Simulation summary

Formula	Space group	Case	Functional	Remark	Result
InSiS3	C2/m	F on S's site, site 4i at 0.31 0 0.11	r2SCAN+rVV10 with HSE06 band edges	-	transition level above valence band (+1/0) 1.76 eV; transition level below conduction band (+1/0) 0.53 eV; transition level above valence band (0/-1) 1.83 eV; transition level below conduction band (0/-1) 0.46 eV
monoclinic HfO2	-	Ba incorporated on the Hf sublattice paired with Zr incorporated on the Hf sublattice	HSE06	the host may rearrange around Ba_Hf–Zr_Hf(0)	transition level above valence band (0/-2) 1.57 eV; transition level below conduction band (0/-2) 4.12 eV
In2AsP	I-42d	O incorporated on the P sublattice	HSE06	-	transition level above valence band (+1/0) 0.91 eV; transition level below conduction band (+1/0) 0.00 eV
AgCuGeSe3	Cc	vacancy on the Cu sublattice	HSE06	-	transition level above valence band (0/-1) 0.16 eV; transition level below conduction band (0/-1) 0.29 eV
HfZrO4	Pc	Al incorporated on the Hf sublattice paired with Ta incorporated on the Hf sublattice, atomically ordered alloy	PBE0	-	transition level above valence band (+1/0) 1.28 eV; transition level above valence band (0/-1) 5.33 eV; transition level above valence band (-1/-2) 5.60 eV
ZnAlAsSe	R3m	F incorporated on the Se sublattice	r2SCAN with HSE06 band edges	-	transition level above valence band (+1/-1) 1.69 eV; transition level below conduction band (+1/-1) 0.73 eV
SrTe2F10	C2/c	native F interstitial	HSE06	-	transition level above valence band (+1/0) 2.20 eV; transition level below conduction band (+1/0) 4.36 eV; transition level above valence band (0/-1) 2.24 eV; transition level below conduction band (0/-1) 4.31 eV
TiSn3O8	Immm	interstitial O	r2SCAN with HSE06 band edges	further charges may be stable	transition level above valence band (0/-2) 2.69 eV; transition level below conduction band (0/-2) 1.07 eV
CaAs2O6	P-31m	Mo on As's site	DD-RSH-CAM	-	transition level above valence band (+1/0) 3.60 eV; transition level below conduction band (+1/0) 4.07 eV; transition level above valence band (0/-1) 5.44 eV; transition level below conduction band (0/-1) 2.24 eV
Ag2GaAlSe4	I-4	Si incorporated on the Al sublattice	HSE06	-	transition level above valence band (+1/0) 1.86 eV; transition level below conduction band (+1/0) 0.02 eV
GaAlSb2	I-42d	Si incorporated on the Ga sublattice	HSE06	-	transition level above valence band (+1/0) 1.38 eV; transition level below conduction band (+1/0) 0.04 eV; transition level above valence band (0/-1) 1.39 eV; transition level below conduction band (0/-1) 0.03 eV
AgC6F5	Cmcm	vacancy on the C sublattice, on the 4c site with fractional coordinates (0, 0.4, 0.25)	DD-RSH-CAM	further charges may be stable	transition level above valence band (0/-1) 3.40 eV; transition level below conduction band (0/-1) 2.43 eV; transition level above valence band (-1/-2) 4.88 eV; transition level below conduction band (-1/-2) 0.95 eV
spinel Y2MgSe4	-	Br incorporated on the Se sublattice	HSE06	-	transition level above valence band (+1/0) 2.13 eV; transition level below conduction band (+1/0) 0.04 eV
YB3O6	Ibam	Si incorporated on the B sublattice, on the 8j site with fractional coordinates 0.12, 0.31, 0	HSE06	-	transition level above valence band (+1/-1) 4.53 eV; transition level below conduction band (+1/-1) 2.40 eV
Hg2As3Br	C2/c	O incorporated on the Br sublattice	HSE06	-	transition level above valence band (+1/-1) 1.25 eV; transition level below conduction band (+1/-1) 0.21 eV
glassy Al50N50	-	holes trapped by the film itself, site-averaged	HSE06	this method failed its lab check in oxides; a learned potential made the glass	transition level above valence band (+2/+1) 0.52 eV; transition level below conduction band (+2/+1) 2.99 eV; transition level above valence band (+1/0) 0.60 eV; transition level below conduction band (+1/0) 2.92 eV; transition level above valence band (+2/0) 0.56 eV; transition level below conduction band (+2/0) 2.95 eV
Pb2ZrTiO6	R3m	Sb on Ti's site	HSE06	-	transition level above valence band (+1/0) 3.21 eV; transition level below conduction band (+1/0) 0.69 eV
BeSnAsP	I212121	Be vacancy	r2SCAN with HSE06 band edges	-	transition level above valence band (+2/+1) 0.23 eV; transition level below conduction band (+2/+1) 1.14 eV
Sn5(BF4)F9	P21/c	native F interstitial	HSE06	-	transition level above valence band (+1/-1) 2.01 eV; transition level below conduction band (+1/-1) 2.91 eV
Ta2RuPtSn2	I-42d	H in an interstitial position	HSE06	-	transition level above valence band (+1/-1) 1.23 eV; transition level below conduction band (+1/-1) 0.22 eV
Ge2ON2	Cmc21	F incorporated on the O sublattice	HSE06	-	transition level above valence band (+1/-1) 3.17 eV; transition level below conduction band (+1/-1) 1.26 eV
LiNbO3-type MgTiO3	-	native Mg interstitial	r2SCAN with HSE06 band edges	further charges may be stable	transition level above valence band (+2/+1) 4.02 eV; transition level below conduction band (+2/+1) 1.09 eV
A-type Y2O3	-	native Y interstitial	r2SCAN with HSE06 band edges	-	transition level above valence band (0/-1) 5.58 eV
SrAu2SnSe4	I222	Li incorporated on the Sr sublattice	HSE06	-	transition level above valence band (0/-1) 0.04 eV; transition level below conduction band (0/-1) 1.27 eV